DFT results

1. NdV2O9I (space group Pbcm, no. 57): r2SCAN distance to the next valence band 0.00 eV